Computed values

IrBiBr6 [C2, no. 5] / r²SCAN+rVV10 / conventional cell volume 495.5 Å³ / number of formula units Z 2
Nb2VC2 [C2/m] / r2SCAN / unit cell volume (Z = 4) 244.2 Å³
Mo3Ag [P4/mmm, no. 123] / EAM (force field) (remark: doubtful: it relaxed to a cell whose proportions differ from the given one's by over 8%) / cell volume (4 atoms) 64.78 Å³
ZnMgO2 [Pmc21, no. 26] / MACE-MPA-0 (machine-learned potential) / unit cell volume 97.92 Å³ / number of formula units Z 2
MgGeN2 (magnesium germanium nitride) [I-42d, no. 122] / HSE06 / cell volume 186.9 Å³ / number of atoms in the cell 16 / volume per atom 11.68 Å³
Sn2CaTe3 [P-3m1, no. 164] / PET-OMat-S (machine-learned potential) / conventional cell volume 199.4 Å³ / number of atoms in the cell 6
Sn2PdAg [P-3m1, no. 164] / PBE / volume of the unit cell 88.57 Å³ / number of formula units Z 1
ZnTe [F-43m] / PBE / volume of the unit cell (8 atoms) 239.4 Å³
Zr6C3N2 [C2/m, no. 12] / MACE-MPA-0 (machine-learned potential) / volume of the conventional unit cell 306.3 Å³ / number of formula units Z 2
BiBaSe2F [P4/nmm, no. 129] / r2SCAN / volume of the conventional unit cell (Z = 2) 272.8 Å³ / volume per atom 27.28 Å³
Zr8C3ON3 [R-3m, no. 166] / r2SCAN / unit cell volume (hexagonal axes, 45 atoms) 598.5 Å³
SnNiLa2 [Pnma, no. 62] / r2SCAN / volume of the unit cell 450.6 Å³ / number of formula units Z 4
KNa2(BF4)3 [C222] / r²SCAN+rVV10 / conventional cell volume 532.1 Å³ / number of formula units Z 2
CaInN [P4/nmm] / r²SCAN+rVV10 / volume of the conventional unit cell 108.1 Å³ / number of formula units Z 2
Au2Ca6NS [P21/c, no. 14] / r²SCAN+rVV10 / cell volume V (Z = 2) 496.0 Å³
Ga6CdHgAc2 [P-4m2, no. 115] / PBEsol / volume of the unit cell 219.8 Å³ / number of atoms in the cell 10 / volume per atom 21.98 Å³
CeRb2I6 [P-3m1, no. 164] / r²SCAN+rVV10 / volume of the unit cell 396.2 Å³ / number of atoms in the cell 9
Na2AsS2Cl [Pc, no. 7] / rev-vdW-DF2 / conventional cell volume (Z = 2) 276.1 Å³ / volume per atom 23.01 Å³
Hf6C5 [C2/m, no. 12] / PBEsol / unit cell volume 295.8 Å³ / number of atoms in the cell 22
CdNb2Cl6 [C2/m, no. 12] / rVV10 / unit cell volume 402.1 Å³ / number of formula units Z 2
Ba2BiNbO6 [Pmm2] / rVV10 / unit cell volume (10 atoms) 180.0 Å³
Ga2In2Sb3As [C2, no. 5] / PET-MAD-S 1.6 (machine-learned potential) / cell volume (16 atoms) 481.6 Å³
BiAgSr [R-3m, no. 166] / PBEsol / conventional cell volume (hexagonal axes, 18 atoms) 524.4 Å³ / volume per atom 29.14 Å³
ordered Si1.5Sn0.5C [P3m1, no. 156] / PBEsol / volume of the conventional unit cell 181.4 Å³ / number of atoms in the cell 12
Zn2PtBaSi [I4mm, no. 107] / MS0 / cell volume V 204.5 Å³ / number of formula units Z 2 / volume per atom 20.45 Å³
Cu2AgRh [Fm-3m, no. 225] / r²SCAN+D3(BJ) / conventional cell volume (Z = 4) 210.8 Å³ / volume per atom 13.17 Å³
VDySb3 [Pbcm, no. 57] / PBE / unit cell volume (Z = 4) 481.0 Å³
BiCuS2 [Amm2, no. 38] / PET-OMAD-S (machine-learned potential) / cell volume (8 atoms) 156.0 Å³
PbSi7C2Ge6 [Imm2] / MACE-MPA-0 (machine-learned potential) / volume of the conventional unit cell (Z = 2) 624.6 Å³ / volume per atom 19.52 Å³
PdNaI3 [P2/m, no. 10] / r²SCAN+rVV10 / cell volume 385.2 Å³ / number of atoms in the cell 10
C6H10N8O8Zn3 [P21/c, no. 14] / r²SCAN+rVV10 / cell volume V (70 atoms) 702.1 Å³ / volume per atom 10.03 Å³
ordered Cd0.75Hg0.25Te [Cm, no. 8] / Stillinger-Weber (force field) / unit-cell volume 542.6 Å³ / number of atoms in the cell 16